First-principles data

r²SCAN+rVV10 with HSE06 band edges run on BaCa₅Te₆ (C2/m), N_Te, site 8j at 0.24 0.33 0.74, in the growth that favours it most (remark: further charges may be stable) finished: energy of formation for net charge +2 with the electron chemical potential at the VBM = 2.12 eV, energy of formation for net charge +1 with the electron chemical potential at the VBM = 2.36 eV, energy of formation for net charge -1 with the electron chemical potential at the VBM = 3.28 eV